Calculated properties

| Crystal | Symmetry | System | Functional | Result |
|---|---|---|---|---|
| Ca3Ag3Zn2 | Cmcm, no. 63 | - | r²SCAN | imaginary part of the interband dielectric function at 3 eV 3.4; imaginary part of the interband dielectric function at 5 eV 3.0 |
| ScHf4Co5 | P4/mmm, no. 123 | - | r²SCAN | heat of formation -0.41 eV atom⁻¹ |
| Ca2Sb2S5 | P21/c, no. 14 | S_Sb center, site multiplicity 4, Wyckoff letter e, coordinates 0.38 0.66 0.95 | r2SCAN+rVV10 with HSE06 band edges | (0/−1) level relative to the valence band maximum 0.93 eV; (0/−1) level's depth below the conduction band minimum 1.21 eV |
| matlockite-type BaBrF | - | - | r2SCAN and r2SCAN+rVV10 | low-frequency dielectric constant 8.1 |
| BaCuAs2 | Cmcm, no. 63 | -1% biaxial strain parallel to (001) | HSE06 | mean density of states in a window of roughly ±0.2 eV centred on EF 0.231 states/eV per atom |
| AgAuO2 | C2/m, no. 12 | - | r2SCAN+rVV10 | energy spacing of the two uppermost valence bands 0.37 eV |
| Rb12O5F2 | C2/m | - | r2SCAN+rVV10 | electron effective mass along [010] 0.40 m₀; me* at 2° from c 0.41 m₀; electron mass in a direction 2° away from the perpendicular to the b–c plane 0.44 m₀ |
| ordered Ga0.5In0.5Sb0.5As0.5 | Pmm2, no. 25 | - | MACE-MPA-0 (machine-learned potential) | cell volume per atom 29.8 Å^3/atom |
| YCo3Cu2 | P6/mmm, no. 191 | - | r²SCAN | cell volume per atom 14.1 Å^3/atom |
| h-BN | - | Ni_B center | HSE06 | (+1/0) level relative to the valence band maximum 0.61 eV; (+1/0) level's depth below the conduction band minimum 4.91 eV; (0/−1) level relative to the valence band maximum 2.45 eV; (0/−1) level's depth below the conduction band minimum 3.06 eV; (−1/−2) level relative to the valence band maximum 5.43 eV; (−1/−2) level's depth below the conduction band minimum 0.09 eV |
| BiCuIrO5 | P-1, no. 2 | - | r2SCAN+U | distance between the nearest iridium and oxygen atoms 1.90 Å; distance between the nearest copper and oxygen atoms 1.93 Å; distance between the nearest bismuth and oxygen atoms 2.26 Å |
| Sr4S3Se | Pm-3m | - | PBEsol | second-order elastic constant C44 24.85 GPa; Hill-averaged Poisson ratio 0.233; polycrystalline longitudinal sound velocity 4.889 km s⁻¹; S-wave velocity of the polycrystalline material 2.884 km s⁻¹; θD from the mean sound velocity 315.6 K |